formula & symmetry & case & theory & remark & result \\
\hline
CaMgGe2O6 & C2/c & - & r2SCAN meta-GGA & - & rms displacement at 298 K (Ge, a) 0.067 Å; rms displacement at 298 K (Ge, b) 0.072 Å; rms displacement at 298 K (Ge, c) 0.065 Å; rms displacement at 298 K (O, a) 0.088 Å; rms displacement at 298 K (O, b) 0.087 Å; rms displacement at 298 K (O, c) 0.082 Å \\
cubic Bi$_{4}$Ti$_{3}$O$_{12}$ (bismuth titanate) & #220 & carriers: electrons & HSE06 hybrid DFT & - & electron mass in HSE06, in the lightest direction 4.21 mₑ; electron mass in HSE06, in the heaviest direction 4.21 mₑ; assured density-of-states mass of the electrons in HSE06 3.72 mₑ; complexity factor of the electrons in HSE06 1.1; assured complexity factor of the electrons in HSE06 1.1; least vertical distance from the electrons' band to the next, near its edge, in HSE06 0.03 eV \\
orthorhombic TiRhIr$_{4}$ & #65 & - & r2SCAN meta-GGA & - & mean Bader basin volume (Ti) 8.4 Å³; mean Bader basin volume (Rh) 14.5 Å³; mean Bader basin volume (Ir) 15.6 Å³ \\
rhombohedral AgAsO$_{3}$ & #148 & conduction electrons & HSE06+SOC & - & Seebeck coefficient at 600 K (doping 1e+18 per cm³) -428 μV/K; Seebeck coefficient at 600 K (doping 1e+19 per cm³) -236 μV/K; Seebeck coefficient at 600 K (doping 1e+20 per cm³) -82 μV/K \\
columbite-type magnesium metavanadate & - & Ni atom occupying a Mg lattice site & r2SCAN with HSE06 band edges & further charges may be stable & zero phonon line (electron capture at charge +1) 2.60 eV; relaxation energy (electron capture at charge +1) 0.59 eV; mean phonon energy (electron capture at charge +1) 84 meV; lower bound on the Huang Rhys factor (electron capture at charge +1) 7.1; classical barrier to nonradiative capture (electron capture at charge +1) 1.70 eV; emission peak if radiative (electron capture at charge +1) 2.00 eV \\
zircon-type holmium orthoarsenate & - & at T = 300 K & r2SCAN meta-GGA & - & frequency below which heat is carried in 100 nm grains (50%) 82 cm-1; frequency below which heat is carried in 100 nm grains (90%) 200 cm-1 \\
tetragonal Hf$_{3}$TiFe$_{4}$ & #123 & - & r2SCAN meta-GGA & - & electrons per atom (filled shells, Hf 5d) 3.2; band centre from the Fermi level (filled shells, Hf 5d) -2.53 eV; electrons per atom (filled shells, Ti 3d) 2.9; band centre from the Fermi level (filled shells, Ti 3d) -1.93 eV; electrons per atom (filled shells, Fe 3d) 7.0; band centre from the Fermi level (filled shells, Fe 3d) -1.71 eV \\
Ga2(HPO3)3 & P63/m & at 600 K & r2SCAN meta-GGA & - & frequency below which heat is carried (50%) 48 cm-1; frequency below which heat is carried (90%) 228 cm-1 \\
TlAmMo2O8 & P4/nnc & - & r2SCAN meta-GGA & - & electron density of states mass 1.7 m_e; effective density of conduction states at 300 K 5.5e+19 per cm³; distance to the next conduction band of its spin 0.18 eV; distance to the conduction bottom of the other spin 1.58 eV; hole density of states mass 25 m_e; effective density of valence states at 300 K 3.1e+21 per cm³ \\
alpha-NaAlO2 & R-3m & - & GW (G0W0 from r2SCAN) & - & theoretical band gap 8.52 eV \\
VWO4 & Pna21 & - & r2SCAN+U & - & volume 10.6 Å³ per atom \\
monoclinic GaSiSe$_{3}$ & #12 & - & r2SCAN+SOC & - & r2SCAN gap with the coupling 1.64 eV \\